DFT results

Crystal, Space group, Method, Largest principal static electronic refractive index n(0), Oscillator energy in the single-oscillator model of refractive index dispersion [eV]
Be5CN2, I-4m2, "r²SCAN with the gap of HSE06, with independent particles", 2.20, 10.3